orthorhombic SeSn (No. 62) by DFT (PBE) => unit cell volume (Z = 4) 226.5 Å³, volume per atom 28.31 Å³
LaNbS6Sc2 (No. 8) by r2SCAN+rVV10 => unit cell volume 1387 Å³, number of atoms in the cell 60, volume per atom 23.11 Å³
Na2S4SiZn (No. 7) by PET-MAD-S 1.6 (machine-learned potential) => unit cell volume (Z = 2) 356.2 Å³
Cu8NiPt (No. 83) by GAM => unit cell volume (Z = 1) 127.5 Å³
ScPd8Te2 (Immm) by r2SCAN meta-GGA => unit cell volume 379.5 Å³, number of formula units Z 2
Mg3Pb3SSe5 (No. 156) by DFT (PBEsol) => unit cell volume (Z = 1) 286.0 Å³, volume per atom 23.83 Å³
M'-LuTaO4 (P2/c) by DFT (PBEsol) => unit cell volume (Z = 2) 138.5 Å³, volume per atom 11.54 Å³
full-Heusler Pd2SnY by DFT (PBEsol) => unit cell volume 300.0 Å³, number of atoms in the cell 16
Ru7Al (Fm-3m) by DFT (PBEsol) => unit cell volume 429.7 Å³, number of atoms in the cell 32
CuMoZn2 (No. 123) by DFT (PBEsol) => unit cell volume (4 atoms) 53.10 Å³
Cu3TiZn (No. 63) by r2SCAN meta-GGA => unit cell volume (20 atoms) 255.0 Å³, volume per atom 12.75 Å³
N3TiZr2 (No. 164) by MACE-MPA-0 (machine-learned potential) => unit cell volume 68.18 Å³, number of atoms in the cell 6, volume per atom 11.36 Å³